{"compound": "CuTlSb2S4", "space_group": "Cmcm, No. 63", "method": "r²SCAN", "volume of the unit cell (32 atoms) [Å³]": 747.5}
{"compound": "ZrTiGe2Si2", "space_group": "C2", "method": "PBEsol", "conventional cell volume [Å³]": 190.4, "number of formula units Z": 2}
{"compound": "Fe2HfYCGe2", "space_group": "Cm, No. 8", "method": "r²SCAN", "cell volume (Z = 2) [Å³]": 207.8, "volume per atom [Å³]": 14.84}
{"compound": "Re2WNi12", "space_group": "I4/m", "method": "HSE06", "volume of the unit cell [Å³]": 334.3, "number of formula units Z": 2, "volume per atom [Å³]": 11.14}
{"compound": "Ca2GeAs2", "space_group": "Cmc21", "method": "PBEsol", "conventional cell volume [Å³]": 474.6, "number of atoms in the cell": 20, "volume per atom [Å³]": 23.73}
{"compound": "Mo4NbN4", "space_group": "I4/m", "method": "PET-OMat-S (machine-learned potential)", "cell volume V [Å³]": 196.5, "number of atoms in the cell": 18}
{"compound": "Mn3Ir3Co3Pb2Si", "space_group": "Imm2", "method": "r²SCAN", "unit cell volume (24 atoms) [Å³]": 346.5, "volume per atom [Å³]": 14.44}
{"compound": "MoV5", "space_group": "Cmmm, No. 65", "method": "r²SCAN", "volume of the conventional unit cell [Å³]": 164.1, "number of formula units Z": 2}
{"compound": "Ir5Ta2Si", "space_group": "I4/mmm, No. 139", "method": "r²SCAN", "cell volume V [Å³]": 955.5, "number of formula units Z": 8}
{"compound": "La3NiN", "space_group": "Pnma", "method": "r²SCAN", "unit-cell volume [Å³]": 473.8, "number of formula units Z": 4, "volume per atom [Å³]": 23.69}
{"compound": "RuCrSr2O6", "space_group": "Fm-3m, No. 225", "method": "r2SCAN+rVV10", "unit cell volume (40 atoms) [Å³]": 464.4}
{"compound": "PbCa2S3", "space_group": "P-3m1, No. 164", "method": "HSE06", "unit-cell volume [Å³]": 146.4, "number of formula units Z": 1, "volume per atom [Å³]": 24.40}
{"compound": "delafossite copper(I) aluminate", "space_group": "R-3m, No. 166", "method": "HSE06", "volume of the conventional unit cell (hexagonal axes) [Å³]": 119.4, "number of formula units Z": 3}
{"compound": "B2 ZnY", "space_group": "Pm-3m, No. 221", "method": "PBEsol", "cell volume (2 atoms) [Å³]": 43.61}
{"compound": "NiPd3GeSi3", "space_group": "Pm, No. 6", "method": "PET-OMat-S (machine-learned potential)", "conventional cell volume [Å³]": 118.0, "number of atoms in the cell": 8}
{"compound": "CSi3", "space_group": "R-3m, No. 166", "method": "r²SCAN", "unit cell volume (hexagonal axes) [Å³]": 354.0, "number of atoms in the cell": 24}
{"compound": "CeMgScN3", "space_group": "Imm2", "method": "r²SCAN", "cell volume (Z = 2) [Å³]": 155.8}
{"compound": "Ni9PtFeCo", "space_group": "P4mm, No. 99", "method": "MACE-MPA-0 (machine-learned potential)", "conventional cell volume [Å³]": 137.7, "number of formula units Z": 1, "volume per atom [Å³]": 11.47}
{"compound": "tetragonal dichromium boride", "method": "r²SCAN", "cell volume [Å³]": 110.9, "number of atoms in the cell": 12, "volume per atom [Å³]": 9.240}
{"compound": "AuIrTa", "space_group": "Imm2, No. 44", "method": "SevenNet-0 (machine-learned potential)", "remark": "doubtful: it relaxed to a cell whose proportions differ from the given one's by over 8%", "unit cell volume [Å³]": 102.0, "number of formula units Z": 2}
{"compound": "Au4O3", "space_group": "I41/amd, No. 141", "method": "r2SCAN+D3(BJ)-ATM", "volume of the conventional unit cell (28 atoms) [Å³]": 458.1, "volume per atom [Å³]": 16.36}
{"compound": "Hg3Mg3Se5Te", "space_group": "P3m1, No. 156", "method": "r²SCAN", "unit cell volume [Å³]": 346.6, "number of formula units Z": 1, "volume per atom [Å³]": 28.88}
{"compound": "Ga3AgSr", "space_group": "Cmcm, No. 63", "method": "r²SCAN", "unit cell volume [Å³]": 425.8, "number of atoms in the cell": 20}
{"compound": "Nb2CN", "space_group": "R3m, No. 160", "method": "r²SCAN", "unit cell volume (hexagonal axes, Z = 3) [Å³]": 133.4, "volume per atom [Å³]": 11.12}